Na2LiMnH6 [P-3m1] was studied in HSE06, where its largest on-site spin moment equals 2.100 μ_B. Within HSE06, CoTlCl3 [P63/mmc] (-0.8% biaxial strain in the (10-10) plane) is found to have a largest on-site spin moment of 2.703 μ_B, a strain energy of 0.465 meV atom⁻¹ and an average in-plane stress (tensile positive) of -0.372 GPa.